According to DFT-r2SCAN, CuO [P42/mmc] has a paramagnetic Curie temperature θ$_{p}$ of -246 K.

According to r2SCAN+U, Na$_{3}$Fe$_{3}$(PO$_{4}$)$_{4}$ [C2/c] has a paramagnetic Curie temperature θ$_{p}$ of -165 K.

According to DFT-r2SCAN, Sc2In3 [P4/m] has a paramagnetic Curie temperature θ$_{p}$ of 20 K.

At the DFT-r2SCAN level, GdVO$_{2}$(SeO$_{3}$)$_{2}$ [P2$_{1}$/m] shows a paramagnetic Curie temperature θ$_{p}$ of 0.57 K.

At the r2SCAN+U level, BaNiNpO$_{6}$ [C2] shows a paramagnetic Curie temperature θ$_{p}$ of -2.9 K.

At the DFT-r2SCAN level, K$_{3}$Li$_{2}$HgF$_{9}$ [P$\bar{3}$m1] shows a paramagnetic Curie temperature θ$_{p}$ of -30 K.

According to r2SCAN+U, SrYCr$_{2}$O$_{8}$ [F222] has a paramagnetic Curie temperature θ$_{p}$ of 14 K.

At the DFT-r2SCAN level, NiRuIr4 [Pmmm] shows a paramagnetic Curie temperature θ$_{p}$ of 24 K.

At the DFT-r2SCAN level, BaAgF$_{6}$ [P$\bar{1}$] shows a paramagnetic Curie temperature θ$_{p}$ of -15 K.

At the r2SCAN+U level, Li$_{2}$Mn$_{3}$SnO$_{8}$ [Cmc2$_{1}$] shows a paramagnetic Curie temperature θ$_{p}$ of -24 K.

At the DFT-r2SCAN level, V$_{3}$IrPt$_{2}$ [Imma] shows a paramagnetic Curie temperature θ$_{p}$ of -397 K.

According to r2SCAN+U, Mg(VO)$_{2}$(PO$_{4}$)$_{2}$·4H$_{2}$O [I4/m] has a paramagnetic Curie temperature θ$_{p}$ of -0.41 K.

At the DFT-r2SCAN level, Sr2Ru3O10 [P-1] shows a paramagnetic Curie temperature θ$_{p}$ of -759 K.

At the r2SCAN+U level, HgNiCoF6 [P-31c] shows a paramagnetic Curie temperature θ$_{p}$ of -6.1 K.

According to DFT-r2SCAN, trigonal VRuCaO6 [P-31c] has a paramagnetic Curie temperature θ$_{p}$ of -108 K.

At the r2SCAN+rVV10 level, C14H16CoN6O4S2 [P-1] shows a paramagnetic Curie temperature θ$_{p}$ of -0.33 K.

At the DFT-r2SCAN level, Ag$_{2}$IrF$_{6}$ [P4$_{2}$/mnm] shows a paramagnetic Curie temperature θ$_{p}$ of -2.1 K.

At the DFT-r2SCAN level, Cr3S4-type Co$_{3}$Se$_{4}$ shows a paramagnetic Curie temperature θ$_{p}$ of -287 K.

According to r2SCAN+U+rVV10, Sr2VCl6 [P21/c] has a paramagnetic Curie temperature θ$_{p}$ of -0.13 K.

According to r2SCAN+U+rVV10, Mn$_{3}$GeI$_{8}$ [R$\bar{3}$m] has a paramagnetic Curie temperature θ$_{p}$ of -2.0 K.

At the r2SCAN+rVV10 level, SrTcCl$_{6}$ [R$\bar{3}$] shows a paramagnetic Curie temperature θ$_{p}$ of -37 K.

According to r2SCAN+rVV10, Na$_{2}$MnZr$_{2}$Se$_{6}$ [C2/m] has a paramagnetic Curie temperature θ$_{p}$ of -23 K.

According to DFT-r2SCAN, LiAg$_{5}$F$_{8}$ [C2] has a paramagnetic Curie temperature θ$_{p}$ of -40 K.

According to r2SCAN+U+rVV10, KMoCl6 [Cm] has a paramagnetic Curie temperature θ$_{p}$ of -3.9 K.

According to r2SCAN+U, Ca$_{2}$FeIrO$_{6}$ double perovskite (remark: Some of its fitted couplings may be false, so none of these values can be relied on) has a paramagnetic Curie temperature θ$_{p}$ of -88 K.

At the DFT-r2SCAN level, Zn$_{2}$InRuO$_{6}$ [C2/c] shows a paramagnetic Curie temperature θ$_{p}$ of -277 K.

At the r2SCAN+U level, Ba3MnNb2O9 [P-3m1] shows a paramagnetic Curie temperature θ$_{p}$ of -26 K.

At the DFT-r2SCAN level, Cu$_{2}$MgCr$_{4}$S$_{8}$ [R$\bar{3}$m] shows a paramagnetic Curie temperature θ$_{p}$ of 121 K.

According to DFT-r2SCAN, Chevrel-phase KMo$_{6}$S$_{8}$ has a paramagnetic Curie temperature θ$_{p}$ of 22 K.

At the r2SCAN+U level, LuCoO$_{2}$ [R$\bar{3}$m] shows a paramagnetic Curie temperature θ$_{p}$ of -66 K.

According to r2SCAN+U, FeGa$_{2}$SnO$_{6}$ [P1] has a paramagnetic Curie temperature θ$_{p}$ of 0.64 K.

According to r2SCAN+U, Mn3WO6 [R-3] has a paramagnetic Curie temperature θ$_{p}$ of -60 K.